Simulation summary

A silver monovacancy in chalcopyrite silver aluminum sulfide was studied in r2SCAN with HSE06 band edges (remark: further charges may be stable), where its unpaired electrons (charge 0) equals 1 and its unpaired electrons (charge -1) equals 0.00. Within r2SCAN with HSE06 band edges, an oxygen monovacancy in CaAl2O4 (monocalcium aluminate) in P2_1/m (Wyckoff 2e, x = 0.64, y = 0.25, z = 0.07) (remark: further charges may be stable) is found to have a unpaired electrons (charge +2) of 0.00, a unpaired electrons (charge +1) of 1 and a unpaired electrons (charge 0) of 0.00. Within r2SCAN with HSE06 band edges, a nitrogen dopant on an oxygen site in Na4GeO4 (sodium orthogermanate) in P-1 (2i site at (0.35, 0.85, 0.93)) is found to have a unpaired electrons (charge +1) of 2, a unpaired electrons (charge 0) of 1 and a unpaired electrons (charge -1) of 0.00. A zinc dopant on a gallium site in hexagonal gallium(III) sulfide (Wyckoff site 6a, x = 0.01, y = 0.33, z = 0) was studied in r2SCAN with HSE06 band edges (remark: further charges may be stable), where its unpaired electrons (charge 0) equals 1 and its unpaired electrons (charge -1) equals 0.00. A niobium-on-magnesium antisite in Mg3Nb2O8 in Cmce (Wyckoff site 4a, x = 0, y = 0, z = 0) was studied in r2SCAN with HSE06 band edges, where its unpaired electrons (charge +3) equals 0.00, its unpaired electrons (charge +2) equals 1, its unpaired electrons (charge +1) equals 2, its unpaired electrons (charge 0) equals 3, its unpaired electrons (charge -2) equals 1 and its unpaired electrons (charge -3) equals 0.00. Within r2SCAN with HSE06 band edges, interstitial tellurium in Be2TeSe in I-42d is found to have a unpaired electrons (charge +2) of 0.00, a unpaired electrons (charge +1) of 1 and a unpaired electrons (charge 0) of 0.00. A potassium monovacancy in K2UO4 (potassium uranate) in I4/mmm was studied in r2SCAN with HSE06 band edges, where its unpaired electrons (charge +1) equals 0.00, its unpaired electrons (charge 0) equals 1 and its unpaired electrons (charge -1) equals 0.00. Within r2SCAN with HSE06 band edges, a chlorine dopant on an oxygen site in Y2Mo3O12 (yttrium molybdate) in P-42_1m (Wyckoff position 8f (0.04, 0.81, 0.1)) is found to have a unpaired electrons (charge +1) of 0.00 and a unpaired electrons (charge 0) of 1. A europium dopant on a calcium site in Ca3AsN in Pnma (Wyckoff site 4c, atomic coordinates 0.01, 0.25, 0.04) was studied in r2SCAN with HSE06 band edges, where its unpaired electrons (charge +1) equals 6 and its unpaired electrons (charge 0) equals 7. A lanthanum dopant on a barium site in Ba3Te2O9 in P6_3/mmc (Wyckoff 2c, x = 1/3, y = 2/3, z = 0.25) was studied in r2SCAN with HSE06 band edges, where its unpaired electrons (charge +1) equals 0.00, its unpaired electrons (charge 0) equals 1 and its unpaired electrons (charge -1) equals 0.00. Within r2SCAN with HSE06 band edges, a molybdenum dopant on an arsenic site in rooseveltite (bismuth arsenate) is found to have a unpaired electrons (charge +1) of 0.00, a unpaired electrons (charge -1) of 0.00, a unpaired electrons (charge -2) of 1 and a unpaired electrons (charge -3) of 0.00. H vacancy in C19H13BrO3S in P-1 (site 2i at 0.44 0.95 0.29) was studied in r2SCAN+rVV10 with HSE06 band edges (remark: further charges may be stable), where its unpaired electrons (charge 0) equals 1 and its unpaired electrons (charge -1) equals 0.00. An arsenic dopant on a selenium site in sphalerite-type cadmium selenide was studied in r2SCAN+rVV10 with HSE06 band edges, where its unpaired electrons (charge +1) equals 2, its unpaired electrons (charge 0) equals 1 and its unpaired electrons (charge -1) equals 0.00. Within r2SCAN+rVV10 with HSE06 band edges, a lithium dopant on a cadmium site in CdInPS in R3m (remark: further charges may be stable) is found to have a unpaired electrons (charge 0) of 1 and a unpaired electrons (charge -1) of 0.00. Within r2SCAN with HSE06 band edges, a magnesium monovacancy in MgZn3Se4 in P-43m (remark: further charges may be stable) is found to have a unpaired electrons (charge +2) of 0.00, a unpaired electrons (charge -1) of 1 and a unpaired electrons (charge -2) of 0.00. Within r2SCAN with HSE06 band edges, a niobium dopant on a molybdenum site in MoO3 (molybdenum trioxide) in Pna2_1 is found to have a unpaired electrons (charge +2) of 1, a unpaired electrons (charge +1) of 0.00 and a unpaired electrons (charge -1) of 0.00. Within r2SCAN+rVV10 with HSE06 band edges, interstitial H in WMoSe4 in Cmm2 (remark: further charges may be stable) is found to have a unpaired electrons (charge +1) of 0.00 and a unpaired electrons (charge 0) of 1. Within r2SCAN+rVV10 with HSE06 band edges, a mercury monovacancy in CuHgSeBr in Pmma (Wyck. 2f, x/a = 0.25, y/b = 0.5, z/c = 0.72) (remark: further charges may be stable) is found to have a unpaired electrons (charge 0) of 0.00, a unpaired electrons (charge -1) of 1 and a unpaired electrons (charge -2) of 0.00. A bismuth monovacancy in Bi2TeO6 in Cmce was studied in r2SCAN with HSE06 band edges (remark: further charges may be stable; By its imaginary polar vibration the perfect crystal would distort at 0 K, and these numbers are for the undistorted form), where its unpaired electrons (charge +2) equals 1, its unpaired electrons (charge +1) equals 2 and its unpaired electrons (charge -3) equals 0.00. An antimony dopant on a tellurium site in MoTe2 (molybdenum ditelluride) in P-6m2 (Wyckoff site 2h, x = 1/3, y = 2/3, z = 0.08) was studied in r2SCAN+rVV10 with HSE06 band edges (remark: further charges may be stable), where its unpaired electrons (charge 0) equals 1 and its unpaired electrons (charge -1) equals 0.00. A selenium-on-cadmium antisite in CdZn4Se5 in I-4m2 was studied in r2SCAN with HSE06 band edges, where its unpaired electrons (charge +2) equals 0.00, its unpaired electrons (charge +1) equals 1, its unpaired electrons (charge 0) equals 0.00, its unpaired electrons (charge -1) equals 1 and its unpaired electrons (charge -2) equals 0.00. A nitrogen monovacancy in Ba4B2ON4 in Cmce was studied in r2SCAN with HSE06 band edges (remark: further charges may be stable), where its unpaired electrons (charge +1) equals 0.00, its unpaired electrons (charge 0) equals 1, its unpaired electrons (charge -1) equals 2 and its unpaired electrons (charge -2) equals 1. Within r2SCAN with HSE06 band edges, Mg on Si's site in wadsleyite (Mg2SiO4) in Imma (remark: further charges may be stable) is found to have a unpaired electrons (charge -1) of 1 and a unpaired electrons (charge -2) of 0.00. Interstitial Br in RbTi2Br9 in P2/c was studied in r2SCAN+rVV10 with HSE06 band edges, where its unpaired electrons (charge +1) equals 0.00, its unpaired electrons (charge 0) equals 1 and its unpaired electrons (charge -1) equals 0.00.